Compound  Space group  Method  Unscreened plasma energy of free electrons [eV]  Lowest plasmon [eV]  Plasmonic quality −ε1/ε2 at 633 nm  Sunlight absorbed by an opaque piece [%]  Daylight through a 10 nm film [%]  Width of hyperbolic range [eV]
Ti6BTe2  P-62m  r2SCAN  1.90  18.88  0.06  44  25  0.00